Computed values

| crystal | space group | functional | result |
|---|---|---|---|
| orthorhombic AlGaMn₂ | Pmmm, no. 47 | r²SCAN | vibrational entropy (50 K) 5.6 J/(mol K); vibrational entropy (100 K) 28.4 J/(mol K); vibrational entropy (200 K) 76.0 J/(mol K); vibrational entropy (298 K) 110.8 J/(mol K); vibrational entropy (600 K) 177.6 J/(mol K); vibrational entropy (1000 K) 227.6 J/(mol K) |
| CaMnO3 | Pnma | r²SCAN+U | vibrational entropy (50 K) 2.0 J/(mol K); vibrational entropy (100 K) 14.0 J/(mol K); vibrational entropy (200 K) 50.5 J/(mol K); vibrational entropy (298 K) 84.0 J/(mol K); vibrational entropy (600 K) 159.0 J/(mol K); vibrational entropy (1000 K) 219.5 J/(mol K) |
| InSiSe3 | P-31m | r²SCAN+rVV10 | vibrational entropy (50 K) 23.5 J/(mol K); vibrational entropy (100 K) 66.0 J/(mol K); vibrational entropy (200 K) 130.5 J/(mol K); vibrational entropy (298 K) 174.5 J/(mol K); vibrational entropy (600 K) 257.5 J/(mol K); vibrational entropy (1000 K) 320.5 J/(mol K) |
| Ir2Si | Pnma | r²SCAN | vibrational entropy (50 K) 8.4 J/(mol K); vibrational entropy (100 K) 29.7 J/(mol K); vibrational entropy (200 K) 66.3 J/(mol K); vibrational entropy (298 K) 92.4 J/(mol K); vibrational entropy (600 K) 142.2 J/(mol K); vibrational entropy (1000 K) 179.7 J/(mol K) |
| K2VBr2F4 | Fmmm | r²SCAN+U | vibrational entropy (50 K) 49.5 J/(mol K); vibrational entropy (100 K) 123.3 J/(mol K); vibrational entropy (200 K) 234.0 J/(mol K); vibrational entropy (298 K) 310.5 J/(mol K); vibrational entropy (600 K) 458.1 J/(mol K); vibrational entropy (1000 K) 570.6 J/(mol K) |
| monoclinic LaVP₂O₈ | C2, no. 5 | r²SCAN+U | vibrational entropy (50 K) 14 J/(mol K); vibrational entropy (100 K) 53 J/(mol K); vibrational entropy (200 K) 133 J/(mol K); vibrational entropy (298 K) 203 J/(mol K); vibrational entropy (600 K) 365 J/(mol K); vibrational entropy (1000 K) 504 J/(mol K) |
| triclinic RuP₃O₉ | P1̄, no. 2 | r²SCAN | vibrational entropy (100 K) 46 J/(mol K); vibrational entropy (200 K) 121 J/(mol K); vibrational entropy (298 K) 190 J/(mol K); vibrational entropy (600 K) 356 J/(mol K); vibrational entropy (1000 K) 503 J/(mol K) |
| orthorhombic Ba₅TeSe₄ | Immm, no. 71 | r²SCAN+rVV10 | vibrational entropy (50 K) 82 J/(mol K); vibrational entropy (100 K) 207 J/(mol K); vibrational entropy (200 K) 366 J/(mol K); vibrational entropy (298 K) 463 J/(mol K); vibrational entropy (600 K) 635 J/(mol K); vibrational entropy (1000 K) 762 J/(mol K) |
| tetragonal CuSr₂Te₂F₂ | P4̄m2, no. 115 | r²SCAN | vibrational entropy (50 K) 36.4 J/(mol K); vibrational entropy (100 K) 99.4 J/(mol K); vibrational entropy (200 K) 196.0 J/(mol K); vibrational entropy (298 K) 260.4 J/(mol K); vibrational entropy (600 K) 378.7 J/(mol K); vibrational entropy (1000 K) 467.6 J/(mol K) |
| Bi12SiO20 | I23 | r²SCAN | vibrational entropy (50 K) 139 J/(mol K); vibrational entropy (100 K) 343 J/(mol K); vibrational entropy (200 K) 676 J/(mol K); vibrational entropy (298 K) 927 J/(mol K); vibrational entropy (600 K) 1442 J/(mol K); vibrational entropy (1000 K) 1848 J/(mol K) |
| CdZnS2 | Pna21 | r²SCAN | vibrational entropy (50 K) 18.4 J/(mol K); vibrational entropy (100 K) 47.2 J/(mol K); vibrational entropy (200 K) 96.4 J/(mol K); vibrational entropy (298 K) 131.2 J/(mol K); vibrational entropy (600 K) 197.6 J/(mol K); vibrational entropy (1000 K) 248.0 J/(mol K) |
| Ba2BiCmO6 | P21/c | r²SCAN | vibrational entropy (50 K) 0.42 k_B per atom; vibrational entropy (100 K) 1.21 k_B per atom; vibrational entropy (200 K) 2.54 k_B per atom; vibrational entropy (298 K) 3.51 k_B per atom; vibrational entropy (600 K) 5.45 k_B per atom; vibrational entropy (1000 K) 6.94 k_B per atom |
| rhombohedral Cr₂ZnSrO₈ | R3̄, no. 148 | r²SCAN | vibrational entropy (50 K) 25 J/(mol K); vibrational entropy (100 K) 80 J/(mol K); vibrational entropy (200 K) 182 J/(mol K); vibrational entropy (298 K) 263 J/(mol K); vibrational entropy (600 K) 436 J/(mol K); vibrational entropy (1000 K) 578 J/(mol K) |
| monoclinic MnRa₂Cl₆ | P2₁/c, no. 14 | r²SCAN+U+rVV10 | vibrational entropy (50 K) 58.5 J/(mol K); vibrational entropy (100 K) 146.7 J/(mol K); vibrational entropy (200 K) 277.2 J/(mol K); vibrational entropy (298 K) 361.8 J/(mol K); vibrational entropy (600 K) 514.8 J/(mol K); vibrational entropy (1000 K) 629.1 J/(mol K) |
| monoclinic PaNa₅S₅ | C2/m, no. 12 | r²SCAN | vibrational entropy (50 K) 32 J/(mol K); vibrational entropy (100 K) 114 J/(mol K); vibrational entropy (200 K) 257 J/(mol K); vibrational entropy (298 K) 355 J/(mol K); vibrational entropy (600 K) 540 J/(mol K); vibrational entropy (1000 K) 679 J/(mol K) |
| monoclinic Ga₂Mg₂SrN₄ | Cm, no. 8 | r²SCAN | vibrational entropy (50 K) 9.0 J/(mol K); vibrational entropy (100 K) 38.7 J/(mol K); vibrational entropy (200 K) 108.0 J/(mol K); vibrational entropy (298 K) 169.2 J/(mol K); vibrational entropy (600 K) 303.3 J/(mol K); vibrational entropy (1000 K) 413.1 J/(mol K) |